Simulation summary

Within PBEsol, Al7InO12 (Pm) is found to have a volume of the conventional unit cell of 229.6 Å³, a number of formula units Z of 1 and a volume per atom of 11.48 Å³.
Within PBE+U, Mg3MnSi2O8 (P21/c) is found to have a volume of the conventional unit cell of 307.7 Å³ and a number of formula units Z of 2.
NiO6SbSr2 (Fm-3m) was studied in PBEsol, where its volume of the conventional unit cell equals 477.1 Å³ and its number of atoms in the cell equals 40.
InN6Sc2Y3 (P3m1) was studied in PBEsol, where its volume of the conventional unit cell equals 155.5 Å³ and its number of atoms in the cell equals 12.